{"compound": "MgMoO₄·H₂O", "space_group": "P1̄", "system": "point defect Mgᵢ", "method": "r2SCAN with HSE06 band edges", "remark": "further charges may be stable", "trap level Et − Ev (2+/+) [eV]": 4.04, "trap depth Ec − Et (2+/+) [eV]": 1.65, "trap level Et − Ev (+/0) [eV]": 4.75, "trap depth Ec − Et (+/0) [eV]": 0.94}
{"compound": "lithium calcium germanate (Li₂CaGeO₄)", "space_group": "I4̄2m", "system": "point defect F_O", "method": "r2SCAN with HSE06 band edges", "trap level Et − Ev (+/-) [eV]": 4.49, "trap depth Ec − Et (+/-) [eV]": 1.69}